Calculated properties

Ag2HgSiSe3S [Cm] was studied in r2SCAN+rVV10, where its CV at 50 K equals 86.4 J/(mol K), its CV at 100 K equals 135.2 J/(mol K), its CV at 200 K equals 172.8 J/(mol K), its CV at 298 K equals 185.6 J/(mol K), its CV at 600 K equals 196.0 J/(mol K) and its CV at 1000 K equals 198.4 J/(mol K).